K$_{2}$Tl$_{2}$P$_{2}$S$_{6}$ [C2/m] | r2SCAN+rVV10 | distance to the convex hull: 47 meV per atom | cohesive energy E$_{c}$: 3.44 eV per atom | calculated density: 3.79 g/cm3 | formation energy per atom including spin-orbit coupling: -0.740 eV per atom
strontium aluminum tantalate (Sr$_{2}$AlTaO$_{6}$) [P4/mmm] | r2SCAN meta-GGA | distance to the convex hull: 59 meV per atom | cohesive energy E$_{c}$: 6.53 eV per atom | calculated density: 6.61 g/cm3 | formation energy per atom including spin-orbit coupling: -3.312 eV per atom
AgFeV2O7 [P-1] | r2SCAN+U | distance to the convex hull: 0.0 meV per atom | calculated density: 4.42 g/cm3
CsGeICl$_{2}$ [Cm] | r2SCAN+rVV10 | distance to the convex hull: 20 meV per atom | cohesive energy E$_{c}$: 3.14 eV per atom | calculated density: 3.78 g/cm3 | formation energy per atom including spin-orbit coupling: -1.352 eV per atom
Cs$_{4}$Mg$_{3}$H$_{10}$ [Cmce] | r2SCAN meta-GGA | distance to the convex hull: 0.0 meV per atom | cohesive energy E$_{c}$: 2.18 eV per atom | calculated density: 3.24 g/cm3
CsV(PO$_{4}$)$_{2}$ [C2/m] | r2SCAN meta-GGA | distance to the convex hull: 43 meV per atom | cohesive energy E$_{c}$: 5.32 eV per atom | calculated density: 3.35 g/cm3
Mn$_{2}$GaCr$_{3}$S$_{8}$ [R$\bar{3}$m] | r2SCAN meta-GGA | distance to the convex hull: 22 meV per atom | cohesive energy E$_{c}$: 4.14 eV per atom | calculated density: 3.77 g/cm3
Ra$_{4}$Ce$_{3}$O$_{10}$ [I4/mmm] | r2SCAN meta-GGA | distance to the convex hull: 3 meV per atom | cohesive energy E$_{c}$: 5.99 eV per atom | calculated density: 7.74 g/cm3 | formation energy per atom including spin-orbit coupling: -3.271 eV per atom
C4H14Cl2N2S2Te [P-1] | r2SCAN+rVV10 | distance to the convex hull: 85 meV per atom | cohesive energy E$_{c}$: 3.71 eV per atom | calculated density: 1.97 g/cm3 | formation energy per atom including spin-orbit coupling: -0.330 eV per atom
monoclinic RbK3Na2Br6 [C2/m] | r2SCAN+rVV10 | distance to the convex hull: 29 meV per atom | cohesive energy E$_{c}$: 3.12 eV per atom | calculated density: 3.07 g/cm3
Na-ordered P2-NaCo2O4 [Pmmn, #59] | r2SCAN+U | distance to the convex hull: 0.0 meV per atom | calculated density: 4.52 g/cm3
PdRe$_{2}$O$_{8}$ [P$\bar{3}$] | r2SCAN+rVV10 | distance to the convex hull: 19 meV per atom | cohesive energy E$_{c}$: 5.37 eV per atom | calculated density: 5.73 g/cm3 | formation energy per atom including spin-orbit coupling: -1.427 eV per atom